{"formula": "Sr3Pd4Si4", "sg": "Immm", "xc": "r2SCAN", "unscreened plasma energy of the conduction electrons [eV]": 3.88, "minimum unscreened plasma energy over polarizations [eV]": 2.50, "energy of the lowest-lying plasmon [eV]": 13.14, "−Re(ε)/Im(ε) at a wavelength of 633 nm": 0.75, "solar absorptance αs (opaque) [%]": 40}
{"formula": "C18H12Cl2N2O", "sg": "P-1", "xc": "r²SCAN+rVV10", "mean atomic volume [Å3/atom]": 10.6}
{"formula": "Ba2YPdO6", "sg": "Fm-3m", "xc": "r2SCAN", "absorption cross section per unit volume of a small sphere in water from 400 to 700 nm [μm²/μm³]": 2.9, "absorption cross section per unit volume of a small sphere in water from 700 to 1350 nm [μm²/μm³]": 4.4}
{"formula": "(N2H6)(HPO3F)2", "sg": "C2/c", "xc": "r²SCAN+rVV10", "elastic constant C44 [GPa]": 17.0, "elastic constant C55 [GPa]": 6.6, "elastic constant C66 [GPa]": 4.5, "elastic constant C15 [GPa]": 1.7, "elastic constant C25 [GPa]": -0.5, "elastic constant C35 [GPa]": -1.0}
{"formula": "AlGeSe", "sg": "R-3m", "case": "holes", "xc": "r²SCAN + SOC", "remark": "The undoped crystal's own electrons and holes change the coefficient by 10 μV/K or more up to 10¹⁸ per cm³ at 900 K, and the second set's often at heavier doping and lower temperature too. Those values hang on the gap, and on giving electrons and holes the same relaxation time. r2SCAN usually makes a gap too narrow. HSE06 gives these bands a gap of 1.27 eV", "S (600 K, doping 1e+18 cm⁻³) [uV/K]": 493, "S (600 K, doping 1e+19 cm⁻³) [uV/K]": 298, "S (600 K, doping 1e+20 cm⁻³) [uV/K]": 137, "S (600 K, doping 1e+21 cm⁻³) [uV/K]": 37}
{"formula": "TiMnCo2Ir2Ga2", "sg": "P-4m2", "xc": "r2SCAN", "remark": "metallic, and in good metals electrons carry most of the heat", "carrier thermal conductivity LσT at 300 K calculated with PBEsol [W/(m·K)]": 28, "ratio of bulk to shear moduli (K/G)": 2.36, "compressional wave velocity [km/s]": 5.24, "transverse sound velocity [km/s]": 2.73, "mean acoustic wave velocity [km/s]": 3.05, "θD [K]": 385, "minimum lattice thermal conductivity [W/(m·K)]": 1.1}
{"formula": "Ba4AgCuO6", "sg": "Cmcm", "xc": "r²SCAN+U", "energy above the convex hull [meV/atom]": 0.0, "mass per unit volume [g/cm³]": 6.40}
{"formula": "Bi4Se2S", "sg": "R-3m", "xc": "GFN1-xTB (tight binding)", "lowest Γ-point phonon frequency excluding acoustic modes (imaginary reported as negative) [1/cm]": 27.85}
{"formula": "PdAuP2", "sg": "P-3m1", "case": "at 2 GPa", "xc": "WC", "average DOS within approximately ±0.2 eV of the Fermi level [states/eV per atom]": 0.454, "mean Fermi speed [10⁵ m/s]": 5.955}
{"formula": "Ca6Co(CN2)2N3", "sg": "P2_12_12", "case": "at 300 K", "xc": "r2SCAN", "volumetric specific heat at constant volume [MJ/(m³ K)]": 2.16}
{"formula": "h-yttrium indium oxide", "case": "at 600 K", "xc": "r2SCAN", "κL,a [W/(m·K)]": 5.8, "lattice thermal conductivity along the b axis [W/(m·K)]": 5.8, "c-axis phonon thermal conductivity kph [W/(m·K)]": 6.4}
{"formula": "VAu6Zn", "sg": "P4/mmm", "xc": "r2SCAN", "net magnetization [μB/atom]": 0.00}
{"formula": "LaAgOSe", "sg": "P4/nmm", "xc": "r2SCAN", "heat of formation [eV per atom]": -2.22}
{"formula": "Ga2AlN3", "sg": "Imm2", "xc": "r2SCAN", "vib. free energy (50 K) [meV/atom]": 85, "vib. free energy (100 K) [meV/atom]": 84, "vib. free energy (200 K) [meV/atom]": 79, "vib. free energy (298 K) [meV/atom]": 68, "vib. free energy (600 K) [meV/atom]": 1, "vib. free energy (1000 K) [meV/atom]": -140}
{"formula": "Ag3NbCl2F6", "sg": "C2/m", "xc": "r2SCAN", "heat of formation [eV per atom]": -2.10}
{"formula": "BaAu4Ga", "sg": "C2/m", "xc": "r2SCAN", "Re εr at 633 nm wavelength": -10, "dielectric loss factor ε″ at 633 nm wavelength": 16}